1. YBO<sub>3</sub> (R-3c): r2SCAN+SOC valence-band spin splitting 0.00 meV, k-linear spin-splitting coefficient of the valence band 0.00 eV Å, conduction-band spin splitting 0.00 meV, spin-splitting parameter α of the conduction band 0.00 eV Å
2. K<sub>5</sub>PPo (P4/mmm): r2SCAN+SOC valence-band spin splitting 0.00 meV, k-linear spin-splitting coefficient of the valence band 0.00 eV Å, conduction-band spin splitting 0.00 meV, spin-splitting parameter α of the conduction band 0.00 eV Å
3. C20H14O2S2 (C2/c): r2SCAN+SOC valence-band spin splitting 0.00 meV, k-linear spin-splitting coefficient of the valence band 0.00 eV Å, conduction-band spin splitting 0.00 meV, spin-splitting parameter α of the conduction band 0.00 eV Å
4. C<sub>3</sub>H<sub>5</sub>N<sub>3</sub>O<sub>8</sub> (Cmc2<sub>1</sub>): r2SCAN+SOC valence-band spin splitting 1 meV, conduction-band spin splitting 0.00 meV
5. delafossite AlAuO<sub>2</sub> (R-3m): r2SCAN+SOC valence-band spin splitting 0.00 meV, k-linear spin-splitting coefficient of the valence band 0.00 eV Å, conduction-band spin splitting 0.00 meV, spin-splitting parameter α of the conduction band 0.00 eV Å
6. AgSbBr<sub>4</sub> (C2/c): r2SCAN+SOC valence-band spin splitting 0.00 meV, k-linear spin-splitting coefficient of the valence band 0.00 eV Å, conduction-band spin splitting 0.00 meV, spin-splitting parameter α of the conduction band 0.00 eV Å
7. PaLi<sub>5</sub>Se<sub>5</sub> (C2/m): r2SCAN+SOC valence-band spin splitting 0.00 meV, k-linear spin-splitting coefficient of the valence band 0.00 eV Å, conduction-band spin splitting 0.00 meV, spin-splitting parameter α of the conduction band 0.00 eV Å
8. ZnSO4·4H2O (P21/c): r2SCAN+SOC valence-band spin splitting 0.00 meV, k-linear spin-splitting coefficient of the valence band 0.00 eV Å, conduction-band spin splitting 0.00 meV, spin-splitting parameter α of the conduction band 0.00 eV Å
9. LuK<sub>3</sub>Sb<sub>2</sub>O<sub>6</sub> (P-3m1): r2SCAN+SOC valence-band spin splitting 0.00 meV, k-linear spin-splitting coefficient of the valence band 0.00 eV Å, conduction-band spin splitting 0.00 meV, spin-splitting parameter α of the conduction band 0.00 eV Å
10. NaBi2RhO6 (R3): r2SCAN+SOC valence-band spin splitting 91 meV, conduction-band spin splitting 66 meV, spin-splitting parameter α of the conduction band 0.30 eV Å
11. Cs2RbCd2Br7 (I4/mmm): r2SCAN+SOC valence-band spin splitting 0.00 meV, k-linear spin-splitting coefficient of the valence band 0.00 eV Å, conduction-band spin splitting 0.00 meV, spin-splitting parameter α of the conduction band 0.00 eV Å
12. cubic SnCsI<sub>3</sub>: r2SCAN+SOC valence-band spin splitting 0.00 meV, k-linear spin-splitting coefficient of the valence band 0.00 eV Å, conduction-band spin splitting 0.00 meV, spin-splitting parameter α of the conduction band 0.00 eV Å
13. SbPS4 (P21/m): r2SCAN+SOC valence-band spin splitting 0.00 meV, k-linear spin-splitting coefficient of the valence band 0.00 eV Å, conduction-band spin splitting 0.00 meV, spin-splitting parameter α of the conduction band 0.00 eV Å
14. CaBiO<sub>5</sub>N (Imm2): r2SCAN+SOC valence-band spin splitting 68 meV, conduction-band spin splitting 310 meV
15. β-NH<sub>4</sub>CH<sub>2</sub>O<sub>2</sub>N: r2SCAN+SOC valence-band spin splitting 0.00 meV, k-linear spin-splitting coefficient of the valence band 0.00 eV Å, conduction-band spin splitting 0.00 meV, spin-splitting parameter α of the conduction band 0.00 eV Å
16. C10H9O3N2Cl·H2O (P1): r2SCAN+SOC valence-band spin splitting 0.00 meV, conduction-band spin splitting 0.00 meV
17. C<sub>10</sub>H<sub>10</sub>N<sub>5</sub>O<sub>6</sub>V (P-1): r2SCAN+SOC valence-band spin splitting 0.00 meV, k-linear spin-splitting coefficient of the valence band 0.00 eV Å, conduction-band spin splitting 0.00 meV, spin-splitting parameter α of the conduction band 0.00 eV Å
18. TiCuRbS<sub>3</sub> (P2<sub>1</sub>/m): r2SCAN+SOC valence-band spin splitting 0.00 meV, k-linear spin-splitting coefficient of the valence band 0.00 eV Å, conduction-band spin splitting 0.00 meV, spin-splitting parameter α of the conduction band 0.00 eV Å
19. Ba2HfSe3S (Immm): r2SCAN+SOC valence-band spin splitting 0.00 meV, k-linear spin-splitting coefficient of the valence band 0.00 eV Å, conduction-band spin splitting 0.00 meV, spin-splitting parameter α of the conduction band 0.00 eV Å
20. C<sub>10</sub>H<sub>11</sub>CrNO<sub>2</sub> (P2<sub>1</sub>/m): r2SCAN+SOC valence-band spin splitting 0.00 meV, k-linear spin-splitting coefficient of the valence band 0.00 eV Å, conduction-band spin splitting 0.00 meV, spin-splitting parameter α of the conduction band 0.00 eV Å
21. Ac<sub>2</sub>PbS<sub>4</sub> (I-42d): r2SCAN+SOC valence-band spin splitting 26 meV, conduction-band spin splitting 18 meV
22. CsCaPO4 (P21/m): r2SCAN+SOC valence-band spin splitting 0.00 meV, k-linear spin-splitting coefficient of the valence band 0.00 eV Å, conduction-band spin splitting 0.00 meV, spin-splitting parameter α of the conduction band 0.00 eV Å
23. C<sub>13</sub>H<sub>13</sub>ClN<sub>4</sub>O (P-1): r2SCAN+SOC valence-band spin splitting 0.00 meV, k-linear spin-splitting coefficient of the valence band 0.00 eV Å, conduction-band spin splitting 0.00 meV, spin-splitting parameter α of the conduction band 0.00 eV Å
24. C10H8ClNO (P-1): r2SCAN+SOC valence-band spin splitting 0.00 meV, k-linear spin-splitting coefficient of the valence band 0.00 eV Å, conduction-band spin splitting 0.00 meV, spin-splitting parameter α of the conduction band 0.00 eV Å